DFT results

Q: What does r²SCAN give for Ga4 Ir1 Pd1 Sr2 (Amm2, #38)?
A: The permittivity at 633 nm (ε1) is -8.8 and the permittivity at 633 nm (ε2) is 12.

Q: What does r²SCAN give for Ca3Zn3Ga (C2/m)?
A: The permittivity at 633 nm (ε1) is -9.2 and the permittivity at 633 nm (ε2) is 12.

Task: estimate the r²SCAN result for As1 Te5 Ti4 (C2/m, #12).
Answer: permittivity at 633 nm (ε1) 2.3 and permittivity at 633 nm (ε2) 11

Task: estimate the r²SCAN result for Sc4Rh2PdZn (R-3m).
Answer: permittivity at 633 nm (ε1) -2.1 and permittivity at 633 nm (ε2) 9.4